Computed values

Formula; Symmetry; Functional; n(0); ε_inf; Optical constant n at 589 nm; Double refraction at long wavelengths; Optical anisotropy Δn (589 nm); Abbe number
Be₂CuF₈Sr; C2/m; r2SCAN shifted to the HSE06 gap; 1.39; 1.92; 1.39; 0.020; 0.021; 120